Crystal  Symmetry  Theory  Result
MoNb$_{2}$CN$_{2}$  P3m1  PET-MAD-S 1.6 (machine-learned potential)  lowest optical-branch frequency at the BZ center (negative for an imaginary mode) 160.9 cm-1
MnNbGe  P$\bar{6}$2m  r²SCAN  highest magnetic moment on any atom 3.28 μ_B; saturation magnetization 0.00 T; absolute value of the spin polarization at E$_{F}$ 0.0 %; E(lowest non-FM order) − E(FM) -38 meV per magnetic atom